Calculated properties

Q: What does HSE give for ZrTiPd in Cmcm, no. 63?
A: The unit cell volume (12 atoms) is 216.0 Å³ and the volume per atom is 18.00 Å³.

Task: estimate the r²SCAN result for BaSrNi2Ru2Ge4 in C222.
Answer: unit cell volume 396.2 Å³ and number of formula units Z 2

Task: estimate the LDA result for TiTaFeCo in F-43m, no. 216 (remark: doubtful).
Answer: unit cell volume 205.9 Å³ and number of atoms in the cell 16

Q: What does r²SCAN0 give for brownmillerite-type dicalcium ferrite?
A: The unit cell volume is 441.0 Å³ and the number of atoms in the cell is 36.

Task: estimate the r²SCAN result for Be(BF4)F in P212121.
Answer: unit cell volume (28 atoms) 320.9 Å³

Task: estimate the GGA-PBEsol result for Li2PdO2 in Immm.
Answer: unit cell volume 102.7 Å³, number of atoms in the cell 10 and volume per atom 10.27 Å³

Q: What does r²SCAN give for 3R beta-CuSCN in R3m?
A: The unit cell volume (hexagonal axes) is 203.5 Å³ and the number of formula units Z is 3.

Task: estimate the GGA-PBEsol result for NbSi3C4 in Cm, no. 8.
Answer: unit cell volume (16 atoms) 180.2 Å³

Q: What does r²SCAN+rVV10 give for ZrTeO4 in P21/c?
A: The unit cell volume (24 atoms) is 313.4 Å³ and the volume per atom is 13.06 Å³.

Task: estimate the MACE-MPA-0 (machine-learned potential) result for MgHg2ZnO4 in Pmmm, no. 47.
Answer: unit cell volume 104.4 Å³ and number of atoms in the cell 8

Task: estimate the r²SCAN result for MnCoGe2 in P21.
Answer: unit cell volume (Z = 2) 104.1 Å³

Q: What does PBEsol+D3(BJ) give for AgLiBi2O6 in R3, no. 146?
A: The unit cell volume (hexagonal axes, 30 atoms) is 388.4 Å³.

Task: estimate the GGA-PBEsol result for magnesium manganite in Cmcm, no. 63.
Answer: unit cell volume (Z = 4) 260.2 Å³ and volume per atom 9.292 Å³

Q: What does SOGGA give for BaCaZn2Ge2 in Imm2, no. 44?
A: The unit cell volume is 572.6 Å³ and the number of atoms in the cell is 24.

Q: What does GAM give for HfTi2Sn in Pmmm?
A: The unit cell volume (Z = 1) is 77.59 Å³ and the volume per atom is 19.40 Å³.

Q: What does HSE give for Mg2PbZnS4 in Pm, no. 6?
A: The unit cell volume (Z = 1) is 191.6 Å³.